Computed values

K₄CdBi₂ (R-3m, #166) was studied in PET-OMat-S (machine-learned potential), where its elastic stiffness constant C44 equals 3.51 GPa, its Voigt-Reuss-Hill Poisson ratio ν_VRH equals 0.265, its polycrystalline longitudinal sound velocity equals 2.246 km s⁻¹, its transverse wave speed cT in a polycrystalline solid equals 1.270 km s⁻¹ and its Debye temperature from elastic constants equals 115.1 K.
AuCuCl₆ (R-3, #148) was studied in PET-MAD-S 1.6 (machine-learned potential), where its elastic stiffness constant C44 equals 16.84 GPa, its Voigt-Reuss-Hill Poisson ratio ν_VRH equals 0.277, its polycrystalline longitudinal sound velocity equals 3.296 km s⁻¹, its transverse wave speed cT in a polycrystalline solid equals 1.832 km s⁻¹ and its Debye temperature from elastic constants equals 216.5 K.
Within PET-MAD-S 1.6 (machine-learned potential), Sc3Ru2In3 (P-62m) is found to have an elastic stiffness constant C44 of 41.85 GPa, a Voigt-Reuss-Hill Poisson ratio ν_VRH of 0.302, a polycrystalline longitudinal sound velocity of 4.501 km s⁻¹, a transverse wave speed cT in a polycrystalline solid of 2.397 km s⁻¹ and a Debye temperature from elastic constants of 295.7 K.
Within MACE-MPA-0+D3(BJ) (machine-learned potential), GeBiTe₃ (P-31m, #162) is found to have an elastic stiffness constant C44 of 17.27 GPa and a Voigt-Reuss-Hill Poisson ratio ν_VRH of 0.297.